Crystal, Symmetry, Functional, Remark, Result
bismuth orthoborate, P6_322, r²SCAN, -, volume of the conventional unit cell (Z = 2) 131.3 Å³
AlIn2Sb3, Imm2, r²SCAN, -, unit cell volume (Z = 2) 398.0 Å³
ordered Mg0.5Cd0.25Hg0.25Se, P3m1, GGA-PBEsol, -, volume of the conventional unit cell (8 atoms) 218.7 Å³
Se5Tb4, I4/m, r2SCAN+rVV10, -, cell volume V (Z = 2) 465.7 Å³
VNi12Sb3, P4/mmm, r²SCAN, -, unit cell volume (Z = 1) 194.7 Å³
Al4InN5, I-4, DFT-LDA, -, volume of the unit cell 221.7 Å³; number of formula units Z 2; volume per atom 11.08 Å³
Br2PdTe6, P-1, DFT-LDA, -, unit-cell volume 253.9 Å³; number of formula units Z 1
Bi5ScSn3, P3m1, r2SCAN+rVV10, -, cell volume (18 atoms) 605.5 Å³
PrFe4P12, Im-3, HSEsol, -, volume of the unit cell 455.3 Å³; number of atoms in the cell 34; volume per atom 13.39 Å³
B1 lead sulfide, -, SCAN, -, cell volume 210.8 Å³; number of atoms in the cell 8; volume per atom 26.35 Å³
La2IrZn3, Cm, r²SCAN, -, unit cell volume 257.8 Å³; number of formula units Z 2; volume per atom 21.48 Å³
MgZnZr, P4/nmm, SOGGA11, -, unit cell volume 124.6 Å³; number of formula units Z 2
MoRuSi, Pnma, r²SCAN, -, unit-cell volume (12 atoms) 167.2 Å³
BiSb3Te6, R3m, SevenNet-l3i5+D3(BJ) (machine-learned potential), -, conventional cell volume (hexagonal axes) 957.7 Å³; number of atoms in the cell 30; volume per atom 31.92 Å³
Ru2Si, P-62m, r²SCAN, -, unit cell volume 120.4 Å³; number of atoms in the cell 9
silver, -, revPBE, -, unit-cell volume (4 atoms) 73.79 Å³
ordered PbZr0.5Ti0.5O3, Amm2, GGA-PBE, -, volume of the unit cell (20 atoms) 288.7 Å³
Ba3Sr3Mg2, C2/m, PET-MAD-S 1.6 (machine-learned potential), -, cell volume V 806.8 Å³; number of formula units Z 2; volume per atom 50.43 Å³
IrLaPt, Imma, HSE, -, volume of the unit cell 230.4 Å³; number of formula units Z 4; volume per atom 19.20 Å³
AsFMgSr, P4/nmm, r²SCAN, -, conventional cell volume 166.2 Å³; number of formula units Z 2; volume per atom 20.77 Å³
tin dioxide, I-42d, r2SCAN+U, -, unit-cell volume (Z = 4) 268.1 Å³; volume per atom 22.34 Å³
LaNaO4V, P4/nmm, HSE12, not the ground state, unit cell volume 177.6 Å³; number of formula units Z 2; volume per atom 12.69 Å³
Ni2Cu, P-3m1, r²SCAN, -, volume of the conventional unit cell (3 atoms) 32.37 Å³
Si3Y2, P-1, GGA-PBEsol, -, cell volume 392.2 Å³; number of atoms in the cell 20; volume per atom 19.61 Å³
Ge4NbTi2Zr3, Amm2, r²SCAN, -, unit cell volume (20 atoms) 357.9 Å³
ClCs3I2, P-3m1, TM, -, unit cell volume 305.5 Å³; number of atoms in the cell 6
Br3CsTi, P6_3/mmc, r²SCAN, -, volume of the conventional unit cell 328.1 Å³; number of formula units Z 2; volume per atom 32.81 Å³
ClFeNaO6, P312, PBE0, -, volume of the unit cell (Z = 1) 97.56 Å³
SeTe2Y2, Immm, HSE06+D3, -, unit cell volume (10 atoms) 305.2 Å³; volume per atom 30.52 Å³
ordered Mg0.5Cd0.5Se, P3m1, GGA-PBEsol, -, cell volume V 108.9 Å³; number of atoms in the cell 4; volume per atom 27.23 Å³
sodium triniobate, Pmmn, r²SCAN, -, cell volume (Z = 2) 341.0 Å³; volume per atom 14.21 Å³
GeO8Si2Ti, Imm2, rigid-ion Morse (force field), -, conventional cell volume 219.8 Å³; number of atoms in the cell 24; volume per atom 9.157 Å³